At the r²SCAN level, SrAlO2F [Pna21, no. 33] shows a cell volume (Z = 12) of 822.6 Å³.